First-principles data

| compound | space group | system | functional | mean of the two principal surface stresses (tension positive) [N/m] |
|---|---|---|---|---|
| Ca6Se5S | C2/m | (131) surface, ending in Ca6Se5S over Ca6Se5S | r2SCAN+rVV10 | 1.0 |
| TaGa₂ (110) surface | No. 63 | outermost layer Ga, subsurface Ga and Ta | DFT-r2SCAN | 3.6 |
| Zr₂Ir (101) surface | No. 140 | outermost layer Zr, subsurface Ir | DFT-r2SCAN | 2.0 |
| linnaeite (cobalt(II,III) sulfide) | - | (111)-oriented surface, outermost layer a half-occupied layer of Co, subsurface S | DFT-r2SCAN | -1.5 |
| LaPd₅Si₂ (100) surface | No. 71 | outermost layer LaPd₅Si₂, subsurface LaPd₅Si₂ | DFT-r2SCAN | 1.7 |
| wolframite-type manganese(II) molybdate (001) surface | - | outermost layer O, subsurface O and MnMo | r2SCAN+U | 0.0 |
| Ti₄C₃O (011̄2) surface | No. 166 | outermost layer a half-occupied layer of Ti, subsurface a half-occupied layer of C, a half-occupied layer of Ti and CO | DFT-r2SCAN | 0.2 |
| CuAl | Pmma | (100) surface, ending in CuAl over CuAl | DFT-r2SCAN | 3.2 |
| Pu₃Si₂ (100) surface | No. 14 | outermost layer Si, subsurface Pu | DFT-r2SCAN | 0.9 |
| La₅Ru₃Al₂ (100) surface | No. 199 | outermost layer a half-occupied layer of La₂Ru₂, subsurface La | DFT-r2SCAN | 0.6 |
| AgPb4O4Cl | P4/n | (001) surface, ending in half a plane of Cl over 4 Pb | r2SCAN+rVV10 | 0.2 |
| lautite (CuAsS) | - | (201)-oriented surface, outermost layer Cu, subsurface As | DFT-r2SCAN | 0.4 |